crystal  space group  theory  remark  result
LaPtAuIn2  No. 129  PET-OMat-S (machine-learned potential)  -  cell volume V 238.6 Å³; number of atoms in the cell 10
MgTaInC  P-6m2  PBEsol  -  unit cell volume (8 atoms) 129.3 Å³
Ca2NiPtN  P4/mmm  PET-OMat-S (machine-learned potential)  -  cell volume V 88.48 Å³; number of formula units Z 1
Cu2CrS4  P-42m  rVV10  -  volume of the conventional unit cell (7 atoms) 143.3 Å³
Nb3Cr  No. 225  PET-OMat-S (machine-learned potential)  -  conventional cell volume (16 atoms) 266.4 Å³
Al2Se3  No. 33  PET-MAD-S 1.6 (machine-learned potential)  -  unit-cell volume (40 atoms) 884.3 Å³; volume per atom 22.11 Å³
AuInSe2  No. 160  PBEsol  -  unit cell volume (hexagonal axes, Z = 3) 263.2 Å³; volume per atom 21.93 Å³
Ba2TcO4  I4/mmm  r2SCAN  -  volume of the unit cell 217.3 Å³; number of formula units Z 2
VNiPt2  No. 123  PBEsol  -  unit-cell volume (Z = 1) 53.32 Å³
ThNi2P2  Pnma  r2SCAN  -  cell volume V 317.0 Å³; number of atoms in the cell 20; volume per atom 15.85 Å³
CdHgZn3S5  No. 6  PBEsol  -  volume of the conventional unit cell 429.7 Å³; number of atoms in the cell 20; volume per atom 21.48 Å³
D0a NbNi3  -  PBEsol  -  volume of the unit cell (8 atoms) 95.16 Å³
AuSI  P-1  optB88-vdW  -  cell volume V 177.5 Å³; number of formula units Z 2
RbCuZrSe3  Cmcm  revPBE  -  cell volume 654.7 Å³; number of atoms in the cell 24
TiCo2Al5  I4/mmm  MACE-MPA-0 (machine-learned potential)  -  unit cell volume (Z = 2) 220.3 Å³; volume per atom 13.77 Å³
TaCo6Zn5  No. 65  r2SCAN  -  unit-cell volume (Z = 2) 292.3 Å³
HfTiGe2O8  No. 82  PBE  -  unit cell volume 245.7 Å³; number of formula units Z 2
MnP-type NiSi  No. 62  PET-OMat-S (machine-learned potential)  -  unit cell volume 96.94 Å³; number of formula units Z 4
C18H10S4  No. 2  PET-OMAD-S+D3(BJ) (machine-learned potential)  -  volume of the conventional unit cell 361.4 Å³; number of atoms in the cell 32
YNbON2  No. 26  r2SCAN  -  cell volume V 248.4 Å³; number of formula units Z 4
baryte (BaSO4)  -  r2SCAN+D3  -  unit cell volume (Z = 4) 343.2 Å³
Ti2InN  No. 166  MACE-MPA-0 (machine-learned potential)  -  unit-cell volume (hexagonal axes, Z = 3) 175.6 Å³; volume per atom 14.64 Å³
V2FePt5  No. 65  PBEsol  doubtful  unit cell volume (Z = 2) 223.9 Å³
CdZn3SeS2Te  No. 44  r2SCAN  -  conventional cell volume 764.5 Å³; number of formula units Z 4
Ca2Pd3Zn  No. 166  PBEsol  -  unit cell volume (hexagonal axes, Z = 3) 327.5 Å³
GeTiO4  No. 187  SevenNet-0 (machine-learned potential)  -  volume of the conventional unit cell (Z = 2) 277.0 Å³
Ag2InGaO4  No. 164  r2SCAN  -  unit cell volume 106.8 Å³; number of atoms in the cell 8; volume per atom 13.35 Å³
SrSn2S3  No. 164  TM  -  unit cell volume (6 atoms) 152.4 Å³
In7GaP5Sb3  No. 160  HSEsol  -  unit cell volume (hexagonal axes) 1318 Å³; number of atoms in the cell 48; volume per atom 27.45 Å³
monoclinic Li2ZrO3  No. 15  AM05  -  conventional cell volume (Z = 4) 242.1 Å³
rock-salt RbCl  No. 225  HSE06+D3  -  unit cell volume 275.0 Å³; number of atoms in the cell 8; volume per atom 34.37 Å³
LaMg2ScO5  No. 63  r2SCAN  -  conventional cell volume 422.6 Å³; number of atoms in the cell 36